CuMgPdSn [F-43m, #216] by PET-OMAD-S (machine-learned potential) => modulus of rigidity (Hill average) 27.04 GPa, Hill-averaged Young's modulus 74.72 GPa, single-crystal elastic constant C11 114.6 GPa, single-crystal elastic constant C12 100.6 GPa, single-crystal elastic constant C44 60.75 GPa, Poisson's ratio (Voigt–Reuss–Hill average) 0.382